Computed values

amorphous Nb50Zr50 oxide by r2SCAN+rVV10 (remark: a learned potential made the glass) -> density 4.97 g/cm³
Zr2TaCu3 (space group P4/mmm) by r²SCAN -> density 9.352 g/cm³, mean distance to the nearest neighbour 2.740 Å
Y2RhZn (space group P21/m) by r²SCAN -> density 6.45 g/cm³, energy above competing phases 8 meV/atom, cohesive energy 4.43 eV/atom, states at Fermi level 0.70 per eV per atom
amorphous 85TiO2·15TeO2 by r2SCAN+rVV10 (remark: a learned potential made the glass) -> density 4.20 g/cm³
KBa3Sn2TaO10 (space group P4/mmm) by r²SCAN -> density 6.79 g/cm³, energy above competing phases 12 meV/atom, cohesive energy 5.60 eV/atom
RhPt2SnBi2 (space group P-3m1) by r2SCAN+rVV10 -> density 13.43 g/cm³, energy above competing phases 33 meV/atom, cohesive energy 4.77 eV/atom, states at Fermi level 0.47 per eV per atom
W2V2CN3 (space group Pm) by r²SCAN -> density 11.37 g/cm³, mean distance to the nearest neighbour 2.074 Å, lattice constant a 5.080 Å, lattice constant b 2.945 Å, lattice constant c 5.434 Å, β of the conventional cell 109.8 °
Pb5SSeTe3 (space group R3m) by PBEsol -> density 8.277 g/cm³, mean distance to the nearest neighbour 3.097 Å, lattice constant a 4.429 Å, lattice constant c 54.19 Å, mean distance from the Pb site to its first shell of neighbours 3.136 Å
monoclinic SiAs (space group C2/m) by r2SCAN+rVV10 -> density 3.74 g/cm³, energy above competing phases -35 meV/atom, cohesive energy 4.05 eV/atom; vs experiment: density = 3.76 g/cm³
SrY2Sn2 (space group P4/mbm) by r²SCAN -> density 5.44 g/cm³
amorphous Al50Hf50 oxynitride with 14% N by r2SCAN+rVV10 (remark: a learned potential made the glass) -> density 7.039 g/cm³, Young's modulus 168.787 GPa, mean coordination of the cations 5.444, mean bond length 1.996 Å, formation energy -3.188 eV/atom
InAl3P4 (space group P-43m) by r2SCAN+rVV10 -> density 3.07 g/cm³, energy above competing phases 11 meV/atom, cohesive energy 4.13 eV/atom